[HSE06 + SOC] K2(OH)Br [P21/m], electrons: thermoelectric power (TEP) at 900 K with doping of 1e+18 per cubic centimetre = -527 μV/K, thermoelectric power (TEP) at 900 K with doping of 1e+19 per cubic centimetre = -330 μV/K, thermoelectric power (TEP) at 900 K with doping of 1e+20 per cubic centimetre = -150 μV/K
[r²SCAN] Cs2 I6 O18 Ti1 [R-3, #148]: root mean square atomic displacement (Cs, ∥ c, 298 K) = 0.121 Å, rms displacement of Cs perpendicular to c at 298 K = 0.132 Å, root mean square atomic displacement (Ti, ∥ c, 298 K) = 0.105 Å, rms displacement of Ti perpendicular to c at 298 K = 0.100 Å, root mean square atomic displacement (I, ∥ c, 298 K) = 0.106 Å, rms displacement of I perpendicular to c at 298 K = 0.102 Å
[r2SCAN+U] beta-CrPO4 [Cmcm, #63], at 300 kelvin: upper cut-off frequency enclosing 50% of the integrated spectral thermal conductivity κ(ω) = 111 1/cm, upper cut-off frequency enclosing 90% of the integrated spectral thermal conductivity κ(ω) = 257 1/cm
[r2SCAN+rVV10] C11H9F2NO3 [P2_1, #4]: number of 2p electrons per nitrogen atom in filled states = 3.4, occupied N 2p band centre relative to the VBM = -4.89 eV, number of 2p electrons per fluorine atom in filled states = 5.3, occupied F 2p band centre relative to the VBM = -5.45 eV